Calculated properties

Ag4Cd2InGa (Cmmm); PET-OMat-S (machine-learned potential); lowest optical phonon at the zone centre (negative if imaginary): 38.14 cm⁻¹